Zr2VPt [P4/mmm] by r²SCAN => states at Fermi level with spin-orbit coupling 0.79 per eV per atom, cohesive energy with spin-orbit coupling 5.80 eV/atom